Q: What does HSE12s give for BaCrF6 in Fm-3m (remark: another spin order may be lower)?
A: The total magnetic moment per formula unit is 2.0 μB.

Task: estimate the r2SCAN+rVV10 result for LiTaOF4 in C2.
Answer: total magnetic moment per formula unit 0.00 μB

Task: estimate the r2SCAN result for molybdenum manganese boride (Mo3Mn3B8) in Pmm2 (remark: the magnetic order is undecided).
Answer: total magnetic moment per formula unit 0.00 μB

Q: What does N12 give for indium tin chromium fluoride (InSnCrF6) in P3 (remark: another spin order may be lower)?
A: The total magnetic moment per formula unit is 3.00 μB.